Simulation summary

[hybrid DFT (HSE06)] β-silicon nitride, Si–Al defect pair (Si_N–Al_Si): (0/2+) transition level above the valence band = 1.80 eV, (0/2+) transition level below the conduction band = 3.97 eV, (2−/0) transition level above the valence band = 3.72 eV, (2−/0) transition level below the conduction band = 2.06 eV
[DFT (r2SCAN)] tetragonal Au2Zn2Sn (P4/mbm, tetragonal): E_f = -0.10 eV per atom